First-principles data

[r²SCAN+rVV10] glassy Al-Na-O (cation ratio Al:Na = 65:35) (remark: a learned potential made the glass): electronic dielectric constant εel = 2.49, zero-frequency dielectric constant = 7.27
[r²SCAN + spin-orbit coupling] Rb7Au5O2 (space group Immm) (remark: The undoped crystal's own electrons and holes change the coefficient by 10 μV/K or more up to 10¹⁸ per cm³ at 600 K and up to 10²⁰ at 900 K, and the second set's often at heavier doping and lower temperature too. Those values, of which some even have their sign reversed, hang on the gap, and on giving electrons and holes the same relaxation time. r2SCAN usually makes a gap too narrow): intrinsic S at 600 K = -574 μV/K, intrinsic S at 900 K = -435 μV/K
[GGA-PBEsol] InBAl6N8 (space group P3m1) (remark: without LO-TO splitting): maximum zone-center phonon frequency (no LO-TO splitting) = 1118 cm⁻¹
[GAM] CaPdSi2Ge (space group I4mm) (remark: doubtful: it relaxed to a cell whose proportions differ from the given one's by over 8%): DOS near EF (about ±0.2 eV) = 0.270 states/eV per atom
[r²SCAN] MgIr2Si2 (space group P4/nmm): plasma energy = 4.48 eV, Fermi-surface rms average of vF = 6.93 ×10⁵ m/s, ρ0 × λ = 18.4 ×10⁻¹⁶ Ω m², minimum unscreened plasma frequency = 2.98 eV, max. plasma freq. = 5.07 eV, ρλ along the most favorable axis = 14.7 ×10⁻¹⁶ Ω m²
[r²SCAN] Zn4ScGaO7 (space group P6_3/mmc): average electron effective mass = 0.30 mₑ
[r²SCAN] SrCu2S2 (space group Pnma): energy above the hull (EAH) = 12 meV/atom, energy of cohesion = 4.21 eV/atom, volumetric mass density = 5.15 g/cm³
[r²SCAN + spin-orbit coupling] HfMnZn17 (space group R3m): Hf orbital magnetic moment (spin quantization axis along c) = -0.007 Bohr magnetons
[HSE] Ni4P3S5 (space group R3): largest sphere-integrated Ni moment magnitude = 1.26 Bohr magnetons, largest sphere-integrated P moment magnitude = 0.11 Bohr magnetons
[r²SCAN] PaCo2Ir (space group P4/mmm): plasma energy = 5.06 eV, Fermi-surface rms average of vF = 5.30 ×10⁵ m/s, ρ0 × λ = 11.6 ×10⁻¹⁶ Ω m², minimum unscreened plasma frequency = 5.00 eV, max. plasma freq. = 5.10 eV, ρλ along the most favorable axis = 11.2 ×10⁻¹⁶ Ω m²
[r²SCAN] Y5NiIn2 (space group Pbam): electron occupation of the 4d subshell per yttrium atom = 2.0, centroid of the occupied Y 4d PDOS (EF = 0) = -1.48 eV, electron occupation of the 3d subshell per nickel atom = 8.8, centroid of the occupied Ni 3d PDOS (EF = 0) = -2.01 eV, electron occupation of the 5s subshell per indium atom = 1.2, centroid of the occupied In 5s PDOS (EF = 0) = -5.65 eV
[r²SCAN] RbAu (space group Pm-3m): elastic shear modulus = 9.2 GPa, modulus of elasticity in tension = 23.1 GPa, Poisson ratio (ν) = 0.26, volumetric mass density = 6.81 g/cm³, K = 16.0 GPa, universal elastic anisotropy (AU) = 0.17 [experiment: density = 6.78 g/cm³ (CsCl type)]
[r²SCAN+rVV10] film of Ima2 Sr2In2O5 (100) on I-42d CdSiAs2 (101): minimum interfacial distance = 1.60 Å
[r²SCAN + spin-orbit coupling] Rb2GeOSeS (space group C2/m): magnitude of the valence-band spin splitting = 0.00 meV, spin-splitting parameter α of the valence band = 0.00 eV Å, conduction-band spin splitting = 0.00 meV, conduction-band spin-splitting coefficient α = 0.00 eV Å
[r²SCAN+U shifted to the HSE06 gap] DyMnO3 (space group P63cm): RI (long-wavelength limit) = 2.08, ε_inf = 4.34, refractive index at 589 nm = 2.19, double refraction at long wavelengths = 0.094, Δn(589 nm) = 0.053, absorption threshold for vertical transitions at α = 1 μm⁻¹ = 2.61 eV
[r²SCAN+U] Ag2VO(P2O7) (space group P2_1/c): energy above the hull (EAH) = 0.0 meV/atom, volumetric mass density = 4.64 g/cm³
[HSE] Ga2AlTe3 (space group C2/m): computed min. direct gap = 1.96 eV
[HSE] RbVSe2 (space group I-4m2): volume = 29.0 Å^3/atom
[r²SCAN] melt-quenched amorphous copper-zirconium-zinc-silicon (31 at.% Cu, 27 at.% Zr, 26 at.% Zn and 16 at.% Si) (remark: a learned potential made the glass; some cells are partly ordered): Kubo-Greenwood resistivity at 300 K = 204 uOhm cm
[GGA-PBEsol] Li4AgCl5 (space group R-3m): average electron effective mass = 0.65 mₑ
[r²SCAN] Ba2HfSnO6 (space group Fm-3m), at 300 K: upper cut-off frequency enclosing 50% of the integrated spectral thermal conductivity κ(ω) = 85 cm⁻¹, upper cut-off frequency enclosing 90% of the integrated spectral thermal conductivity κ(ω) = 279 cm⁻¹
[r²SCAN] Cu2BeSnS4 (space group I-42m): average on-site IFC (Cu) = 67 N/m, average on-site IFC (Be) = 116 N/m, average on-site IFC (Sn) = 206 N/m, average on-site IFC (S) = 156 N/m
[HSE] amorphous ZrSiO4, interstitial Cu (remark: this method failed its lab check; a learned potential made the glass; the carrier often lies away from the defect): standard deviation of the (+3/+2) trap level above EV among sites = 0.12 eV
[r²SCAN+U] Li2Mn5O10 (space group P-1): Vzz(Li) = -0.042 ×10²¹ V/m², η of the EFG at Li = 0.80, magnitude of the Li quadrupole coupling constant = 0.040 MHz, highest-frequency Li NQR line = 0.022 MHz